Q: What does r²SCAN+rVV10 give for rhombohedral manganese titanium telluride (MnTi4Te8) (space group R-3m)?
A: The sizes of spin moments (with spin-orbit coupling, Mn) is 4.36 μB and the net spin moment (with spin-orbit coupling) is 6.89 μB per formula unit.

Task: estimate the r²SCAN result for tetragonal sodium neptunium fluoride (NaNpF4) (space group I4_1/amd).
Answer: sizes of spin moments (with spin-orbit coupling, Np) 3.38 μB